According to r2SCAN+rVV10 and r2SCAN, M-FOSb has an electron Fröhlich coupling constant of 2.96, an electron-polaron binding energy E_b of 149 meV, an electron polaron effective mass of 1.4 m_e, a hole Fröhlich parameter α_h of 6.39 and an average LO phonon energy of 48 meV.

At the r2SCAN+rVV10 level, cubic TiC(100) deposited on orthorhombic K₂S₃(110) shows a minimum distance across the interface d_min of 2.60 angstrom and an interface dipole potential step ΔV of 1.09 eV.

According to AM05+SOC, tetragonal BiLiOSe (#129) (-1.5% biaxial strain parallel to (001)) has an E_strain of 3.806 meV per atom and an average in-plane normal stress (+ tensile, − compressive) of -2.304 GPa.

According to r2SCAN+rVV10 with HSE06 band edges, tetragonal Nb₅Si₃(100) deposited on cubic RuGe(100) (remark: this method failed a lab check: a barrier's change between two metals on one substrate) has an n-type Schottky barrier of 0.322 eV and a p-type Schottky barrier of 0.228 eV.

At the r²SCAN level, the 121Sb Mössbauer effect in tetragonal RhSb₅Zr₁₀ (#97) shows a site-averaged isomer shift δ_IS (rel. to InSb) of 2.30 mm/s.

At the HSE level, cubic FeGeRuTi (#216) shows a calculated band gap of 1.34 eV.

At the r²SCAN level, α-GaLiO₂ (#166) shows a modulus of rigidity (G) of 87.7 GPa, an E of 218 GPa, a Poisson's ratio of 0.24, a ρ of 5.13 g/cm3, a hydrostatic bulk modulus of 135 GPa and a universal elastic anisotropy (A_U) of 1.5. In the lab, GaLiO2 (orthorhombic, Pna21) shows a density of 4.175 g/cm³.

According to r2SCAN+rVV10, tetragonal Au₂BaF₁₂ (#115) has a calculated smallest valence-to-conduction band separation at the same k-point of 2.38 eV and a calculated E_g (with SOC) of 2.30 eV.

According to r2SCAN+rVV10, monoclinic AuCuTe₂ (#12) has an enthalpy of formation of -0.03 eV per atom.

According to r2SCAN+rVV10 and r2SCAN, orthorhombic Br₄InK (#52) has a vibrational frequency with the highest IR intensity of 226 cm-1, an intensity of the strongest IR band of 84.7 km/mol, a total integrated IR intensity of 442 km/mol and a maximum polar-mode LO frequency ω_LO of 252 cm-1.

At the r²SCAN level, monoclinic PdPt₆Zn₂ (#12) shows a Pd 4d partial density of states at the Fermi level per eV per Pd atom of 0.89, a Pt 5d partial density of states at the Fermi level per eV per Pt atom of 1.02 and a Zn 3d partial density of states at the Fermi level per eV per Zn atom of 0.013.

At the r²SCAN level, orthorhombic CuMnPt₃ (#63) shows a DOS at the Fermi level of 0.48 per eV per atom.

According to r2SCAN shifted to the HSE06 gap, rhombohedral AgBa₂FO₂ (#166) has an ordinary-ray index of refraction at a wavelength of 589 nm of 1.92 and a refractive index for 589 nm light polarised parallel to the c-axis of 1.88.

According to r²SCAN, monoclinic CeNa₂S₄Sb (#10) has a largest sphere-integrated spin magnetic moment of 0.99 μ_B.

At the r²SCAN level, orthorhombic Ir₅Sc₂Sn (#55) shows a resistivity × MFP, worst axis of 30.7 ×10⁻¹⁶ Ω m².

According to r²SCAN, monoclinic BiCaFO₂ (#11) has a calculated smallest valence-to-conduction band separation at the same k-point of 3.49 eV and a calculated E_g (with SOC) of 2.84 eV.

According to r2SCAN+rVV10, monoclinic C₂H₈I₆N₄S₂ (#15) has a ⟨V_Bader⟩(C) of 6.2 Å^3, a ⟨V_Bader⟩(H) of 3.5 Å^3, a ⟨V_Bader⟩(N) of 16.9 Å^3, a ⟨V_Bader⟩(S) of 26.8 Å^3 and a ⟨V_Bader⟩(I) of 44.9 Å^3.

According to r2SCAN+D3(BJ), tetragonal AgCdPS₄ (#82) has a conduction-band effective mass of 0.29 m_e.

According to r2SCAN+rVV10 shifted to the HSE06 gap, C28H20Cl6N4 (P-1) has a long-wavelength index of refraction of 2.02, a high-frequency dielectric constant ε_∞ of 4.10, an optical constant n at 589 nm of 2.47, a birefringence in the long-wavelength limit of 0.862, a birefringence at 589 nm of 1.746 and a threshold energy for direct absorption of 1 per micrometer of 2.31 eV.

According to r²SCAN, monoclinic Au₃Ba₄S (#6) has a bare plasma frequency ω_pl of 1.79 eV, a v_F,rms of 3.69 ×10⁵ m/s, an interconnect figure of merit ρλ of 59.7 ×10⁻¹⁶ Ω m², a min. plasma freq. of 1.06 eV, a maximum plasma energy ħω_p of 2.32 eV and a figure of merit ρλ along the optimal transport axis of 33.4 ×10⁻¹⁶ Ω m².

At the HSE level, Cl on O's site in GaAl7O12 (R-3) (site 18f at 0.0 0.16 0.25) (remark: further charges may be stable) shows a (-/+) level relative to the valence band maximum of 6.24 eV and a (-/+) level's depth below the conduction band minimum of 1.21 eV.

According to rev-vdW-DF2, rock-salt YSb (Fm-3m) has a polycrystalline shear modulus G of 38.6 GPa, an aggregate Young's modulus of 98.1 GPa, an isotropic Poisson ratio ν of 0.271 and an elastic stiffness constant C11 of 168 GPa.

At the r2SCAN+rVV10 level, the (100) face of tetragonal AlIn₂Sb₃ (#119) (terminated by AlIn2Sb3 over AlIn2Sb3) shows a shift of the outer In atoms toward the vacuum, relative to the slab midplane of -0.53 angstrom and a shift of the outer Al atoms toward the vacuum, relative to the slab midplane of -0.55 angstrom.

According to GGA-PBEsol, VPd2 (Immm) has a lowest optical-branch frequency at the BZ center (negative for an imaginary mode) of 141.3 cm-1.

At the HSE level, monoclinic Au₂F₈Pd (#12) shows a calculated smallest valence-to-conduction band separation at the same k-point of 1.56 eV and a calculated E_g (with SOC) of 1.32 eV.

According to AM05, rhombohedral AsBiLaLu (#160) (remark: doubtful: it includes the strain energy of another functional's geometry) has an enthalpy of formation of -1.14 eV per atom.

At the r2SCAN with HSE06 band edges level, Zr on Sc's site in MgScGaO4 (Imma) (in the growth that favours it most) (remark: further charges may be stable) shows a formation energy (charge +1, Fermi level at VBM) of -2.92 eV and a formation energy (charge 0, Fermi level at VBM) of 1.42 eV.

At the r²SCAN level, monoclinic O₄₃V₂₈ (#3) shows a calculated band gap of 0.00 eV.

At the r2SCAN+rVV10 level, triclinic F₈Hg₂Zn (#2) shows a mercury 5d occupation number per atom of 9.5, a Hg 5d-band center vs. VBM (occupied states) of -4.98 eV, a zinc 3d occupation number per atom of 9.9, a Zn 3d-band center vs. VBM (occupied states) of -3.68 eV, a fluorine 2p occupation number per atom of 5.6 and a F 2p-band center vs. VBM (occupied states) of -2.70 eV.

At the r²SCAN level, Ru2TiSi (Fm-3m) (at 300 K) shows a median mean free path Λ of thermal energy carriers of 30 nm, a median heat-carrier speed of 3.1 km/s and a median τ of heat-carrying phonons of 11 ps.

According to r²SCAN, rhombohedral AcCsSeTe (#160) has an enthalpy of formation of -1.93 eV per atom.

According to r²SCAN, monoclinic O₆Sr₂TcY (#14) has a technetium electric field gradient (V_zz) of -10.2 ×10²¹ V/m², a η_Q(Tc) of 0.12, an absolute value of the nuclear quadrupole coupling constant of technetium of 31.9 MHz and a highest nuclear quadrupole resonance frequency of technetium of 5.30 MHz.